Calculated properties

## LaCa3Se4 in Cmmm
r2SCAN+rVV10 results
EFG Vzz (La): -0.67 ×10²¹ V/m²
(Vxx − Vyy)/Vzz at the La site: 0.45
absolute value of the nuclear quadrupole coupling constant of lanthanum: 3.36 MHz
highest NQR transition frequency for La: 0.705 MHz

## Pu3BiK4Se8 in R-3m
r2SCAN+rVV10 results
EFG Vzz (Bi): -8.82 ×10²¹ V/m²
(Vxx − Vyy)/Vzz at the Bi site: 0.00
absolute value of the nuclear quadrupole coupling constant of bismuth: 90.0 MHz
highest NQR transition frequency for Bi: 15.0 MHz